[r2SCAN] hexagonal Na₂O₂ [P6̄2m]: vibrational entropy at 50 K = 3.2 J/(mol K), vibrational entropy at 100 K = 18.8 J/(mol K), vibrational entropy at 200 K = 58.0 J/(mol K), vibrational entropy at 298 K = 89.2 J/(mol K), vibrational entropy at 600 K = 152.0 J/(mol K), vibrational entropy at 1000 K = 201.2 J/(mol K) [measured: standard entropy 95 J/(mol K) (hexagonal, 298 K)]
[PBEsol+DMFT at 600 K with a fixed double counting, paramagnetic] orthorhombic CoB [Pnma], double counting: fixed, bands: pbesol, kelvin: 600: band gap of the paramagnetic state from DMFT = 0.0 eV, mass renormalisation factor within DMFT = 1.32, Sommerfeld coefficient γ per formula unit from DMFT = 0.6 mJ/(mol K²), largest long-lived local moment along one axis in paramagnetic DMFT = 0.03 Bohr magnetons, largest single-axis instantaneous local moment from dynamical mean-field theory = 1.41 Bohr magnetons [measured: CoB (Pnma): band gap 0 eV (a metal, no gap), Sommerfeld coefficient 0.66 mJ/(mol K²)]
[r2SCAN] orthorhombic WNiSi [Pnma]: E_hull = 67 meV per atom, cohesive energy per atom = 6.12 eV/atom, DOS at EF = 0.31 per eV per atom, unrenormalized Sommerfeld coefficient γ0 = 2.16 mJ/(mol K²), crystal density = 11.95 g/cm^3, formation enthalpy with spin-orbit coupling = -0.343 eV/atom
[r2SCAN] cubic SrB₆ [Pm3̄m]: CV at 50 K = 11.2 J/(mol K), CV at 100 K = 28.0 J/(mol K), CV at 200 K = 62.3 J/(mol K), CV at 298 K = 92.4 J/(mol K), CV at 600 K = 142.1 J/(mol K), CV at 1000 K = 161.0 J/(mol K)
[r2SCAN+rVV10] BiPt2Te3 [P-3m1]: E_hull = 4 meV per atom, cohesive energy per atom = 4.11 eV/atom, DOS at EF = 0.40 per eV per atom, unrenormalized Sommerfeld coefficient γ0 = 5.70 mJ/(mol K²), crystal density = 10.71 g/cm^3, formation enthalpy with spin-orbit coupling = -0.371 eV/atom
[r2SCAN] hexagonal LaHfGe₃ [P6₃/mmc]: E_hull = 0.0 meV per atom, cohesive energy per atom = 5.15 eV/atom, DOS at EF = 0.23 per eV per atom, unrenormalized Sommerfeld coefficient γ0 = 2.75 mJ/(mol K²), crystal density = 8.12 g/cm^3, formation enthalpy with spin-orbit coupling = -0.763 eV/atom
[r2SCAN] hexagonal Sc₂AsSe [P6₃/mmc]: E_hull = 0.0 meV per atom, cohesive energy per atom = 5.13 eV/atom, DOS at EF = 0.53 per eV per atom, unrenormalized Sommerfeld coefficient γ0 = 5.04 mJ/(mol K²), crystal density = 4.91 g/cm^3
[r2SCAN] tetragonal TiW₂Ir₉ [P4/mmm]: E_hull = 19 meV per atom, cohesive energy per atom = 7.57 eV/atom, DOS at EF = 0.38 per eV per atom, unrenormalized Sommerfeld coefficient γ0 = 10.8 mJ/(mol K²), crystal density = 20.58 g/cm^3, formation enthalpy with spin-orbit coupling = -0.496 eV/atom